First-principles data

Calculations on orthorhombic WCu (Cmme) with PET-OMat-S (machine-learned potential) yield a volume of the unit cell of 114.4 Å³, a number of atoms in the cell of 8 and a volume per atom of 14.29 Å³.

Calculations on orthorhombic HfScW2Mo2 (Imm2) with PET-MAD-S 1.6 (machine-learned potential) yield a volume of the unit cell of 218.4 Å³ and a number of atoms in the cell of 12.

Calculations on tetragonal MnAu4 (I4/m) with DFT (r2SCAN) yield a volume of the unit cell of 170.5 Å³, a number of atoms in the cell of 10 and a volume per atom of 17.05 Å³.

With PET-MAD-S 1.6 (machine-learned potential), we obtain for tetragonal Ca3Li2Al (P4/mmm) a volume of the unit cell of 177.2 Å³, a number of atoms in the cell of 6 and a volume per atom of 29.53 Å³.

With PBE+D3(BJ), we obtain for trigonal In6Ga6Te2SSe9 (P31m) a volume of the unit cell of 668.0 Å³ and a number of atoms in the cell of 24.

Calculations on monoclinic K2Hg2IrO6 (C2/m) with DFT (r2SCAN) yield a volume of the unit cell of 420.2 Å³ and a number of atoms in the cell of 22.

Calculations on rock-salt BaS (Fm-3m) with HSEsol yield a volume of the unit cell (8 atoms) of 255.5 Å³.

With TM, we obtain for monoclinic SiC3O8 (C2) a volume of the unit cell of 203.7 Å³ and a number of atoms in the cell of 24.

With r2SCAN+D4, we obtain for rhombohedral ZrSe2 (R-3m) a volume of the unit cell (hexagonal axes) of 241.1 Å³ and a number of atoms in the cell of 9.

With DFT (r2SCAN), we obtain for LaCo (R-3m) a volume of the unit cell (hexagonal axes) of 437.8 Å³ and a number of formula units Z of 9.

Calculations on tetragonal Na2Ti2Sb2O (I4/mmm) with HSEsol yield a volume of the unit cell (Z = 2) of 279.3 Å³.

With GFN1-xTB (tight binding), we obtain for trigonal In4NAs3 (P3m1) a volume of the unit cell of 198.1 Å³ and a number of atoms in the cell of 8.

With r2SCAN+rVV10, we obtain for cubic GeSi7 (P-43m) a volume of the unit cell of 162.6 Å³ and a number of formula units Z of 1.

With DFT (PBEsol), we obtain for MgH4O2Cl2 (C2/m) a volume of the unit cell of 227.0 Å³ and a number of formula units Z of 2.

Calculations on LaZrAs2 (R-3m) with optB88-vdW yield a volume of the unit cell (hexagonal axes) of 293.1 Å³ and a number of atoms in the cell of 12.

Calculations on orthorhombic Rb2PN5 (Fmmm) with r2SCAN+D3(BJ) yield a volume of the unit cell (Z = 4) of 623.6 Å³ and a volume per atom of 19.49 Å³.